Simulation summary

BaSr2Np3N8 (space group R3m) was studied in hybrid DFT (HSE06), where its calculated minimum direct band gap equals 1.94 eV.

K2NiCl6 (space group Fm-3m) was studied in hybrid DFT (HSE06), where its calculated minimum direct band gap equals 1.54 eV and its calculated Eg^SOC equals 1.49 eV.

Within hybrid DFT (HSE06), CsKSnSeS2 (space group C2/m, #12) is found to have a calculated minimum direct band gap of 3.17 eV, a calculated Eg^SOC of 3.00 eV and a calculated minimum direct band gap with spin-orbit coupling of 3.10 eV.

Within r²SCAN+rVV10, rubidium scandium hafnium sulfide (RbSc13Hf6S32) (space group P-1, #2) is found to have a calculated minimum direct band gap of 1.10 eV.

Within DFT (r2SCAN), RbF3 (space group P212121) is found to have a calculated minimum direct band gap of 2.87 eV.

Within hybrid DFT (HSE06), SrNi2TeO6 (space group R3, #146) is found to have a calculated minimum direct band gap of 3.83 eV and a calculated Eg^SOC of 3.63 eV.

indium gallium nitride (InGa2N3) (space group Cmc21, #36) was studied in hybrid DFT (HSE06), where its calculated minimum direct band gap equals 2.15 eV.

MgAl2As2Se (space group Pmn21, #31) was studied in hybrid DFT (HSE06), where its calculated minimum direct band gap equals 2.24 eV and its calculated Eg^SOC equals 2.15 eV.

Within hybrid DFT (HSE06), Tl3Al2(PO4)3 (space group Pnma) is found to have a calculated minimum direct band gap of 4.67 eV, a calculated Eg^SOC of 4.47 eV and a calculated minimum direct band gap with spin-orbit coupling of 4.47 eV.

Within DFT (r2SCAN), KSb3O5 (space group P21/c, #14) is found to have a calculated minimum direct band gap of 3.56 eV and a calculated Eg^SOC of 3.46 eV.

potassium lanthanum hafnium oxide (KLaHf2O6) (space group P21/m, #11) was studied in hybrid DFT (HSE06), where its calculated minimum direct band gap equals 5.35 eV, its calculated Eg^SOC equals 5.21 eV, its ρ equals 7.59 g cm⁻³ and its energy relative to competing phases equals 152 meV per atom.

Al3Cm3Si3O12N2 (space group C2, #5) was studied in hybrid DFT (HSE06), where its calculated minimum direct band gap equals 5.24 eV and its calculated Eg^SOC equals 4.75 eV.

RuAsSe (space group P21/c, #14) was studied in DFT (r2SCAN), where its calculated minimum direct band gap equals 1.06 eV.

Within r²SCAN+rVV10, C8H12MnN10O2 (space group Cc, #9) is found to have a calculated minimum direct band gap of 2.67 eV.

Rb2PbCd2Te4 (space group C2/m) was studied in hybrid DFT (HSE06), where its calculated minimum direct band gap equals 2.07 eV, its calculated Eg^SOC equals 1.59 eV and its calculated minimum direct band gap with spin-orbit coupling equals 1.76 eV.

sodium lithium thallium chloride (NaLi2TlCl6) (space group R3, #146) was studied in hybrid DFT (HSE06), where its calculated minimum direct band gap equals 3.59 eV, its calculated Eg^SOC equals 3.54 eV and its calculated minimum direct band gap with spin-orbit coupling equals 3.57 eV.